First-principles data

| compound | space group | case | functional | result |
|---|---|---|---|---|
| W3Mo5 | Cmmm, No. 65 | - | r²SCAN | interband ε2 (3 eV) 24; interband ε2 (5 eV) 26 |
| Ba2HgAuAs2 | P-6m2 | - | GGA-PBEsol | lowest optical phonon at the zone centre (negative if imaginary) -43.49 cm⁻¹ |
| PrCuSn | P63/mmc, No. 194 | holes | HSE | Seebeck coefficient at 900 K (doping 1e+18 per cm³) -21 μV/K; Seebeck coefficient at 900 K (doping 1e+19 per cm³) -21 μV/K; Seebeck coefficient at 900 K (doping 1e+20 per cm³) -21 μV/K; Seebeck coefficient at 900 K (doping 1e+21 per cm³) -13 μV/K |
| C10H16N2O7 | P1, No. 1 | - | r²SCAN+rVV10 | volume 9 Å³/atom |